Simulation summary

r²SCAN predicts that Ca2PdZn4Ge3 [P-4m2] has a field gradient Vzz (Ca) of -1.11 ×10²¹ V/m², a field gradient's asymmetry (Ca) of 0.59, a quadrupole coupling size (Ca) of 1.09 MHz and a highest NQR line (Ca) of 0.226 MHz.
r²SCAN gives Ba2Ge3Ni5 [Ibam] a field gradient Vzz (Ba) of -17.2 ×10²¹ V/m², a field gradient's asymmetry (Ba) of 0.32, a quadrupole coupling size (Ba) of 97.9 MHz and a highest NQR line (Ba) of 49.8 MHz.